WSi2N4 (R3m); r2SCAN+rVV10; density 6.83 g/cm³; energy above competing phases -75 meV/atom; cohesive energy 6.47 eV/atom
Nb3MoAl2C2 (P3m1); DFT-PBEsol; lowest optical phonon at the zone centre (negative if imaginary) 84.04 cm⁻¹; resistivity from phonons at 300 K (in the basal plane) 13.26 μΩ cm; electron-phonon coupling constant λ 0.330; electrons' mean free path at 300 K 8.283 nm